| crystal | symmetry | functional | result |
|---|---|---|---|
| ZrAuGe2 | I4/mmm, no. 139 | DFT (r2SCAN) | ΔE_hull 75 meV/atom; cohesive energy E_c 4.64 eV per atom; DOS(E_F) 0.47 per eV per atom; unrenormalized Sommerfeld coefficient γ_0 4.40 mJ/(mol K²); volumetric mass density 9.93 g/cm^3; ΔH_f (incl. SOC) -0.430 eV per atom |
| VW5Mo6 | Immm, no. 71 | DFT (r2SCAN) | ΔE_hull 0.0 meV/atom; cohesive energy E_c 6.57 eV per atom; DOS(E_F) 0.44 per eV per atom; unrenormalized Sommerfeld coefficient γ_0 12.5 mJ/(mol K²); volumetric mass density 13.76 g/cm^3; ΔH_f (incl. SOC) -0.041 eV per atom |
| Mn6ZnGe6 | P6/mmm | DFT (r2SCAN) | ΔE_hull 102 meV/atom; cohesive energy E_c 3.44 eV per atom; DOS(E_F) 0.31 per eV per atom; unrenormalized Sommerfeld coefficient γ_0 9.6 mJ/(mol K²); volumetric mass density 7.35 g/cm^3 |
| Ba2Pd6Bi | C2/m | DFT (r2SCAN) | ΔE_hull 65 meV/atom; cohesive energy E_c 3.92 eV per atom; DOS(E_F) 0.59 per eV per atom; unrenormalized Sommerfeld coefficient γ_0 12.42 mJ/(mol K²); volumetric mass density 9.40 g/cm^3; ΔH_f (incl. SOC) -0.470 eV per atom |